Calculated properties

## HfAuIn in #216
PET-MAD-S 1.6 (machine-learned potential) results
unit-cell volume: 265.0 Å³
number of atoms in the cell: 12
volume per atom: 22.08 Å³

## WAlSe₄ in #12
r²SCAN results
unit-cell volume (Z = 4): 522.0 Å³